Simulation summary

Q: What does r²SCAN+rVV10 give for monoclinic C₄H₈AgNO₄S₂ (P2₁/c)?
A: The bulk modulus is 20 GPa.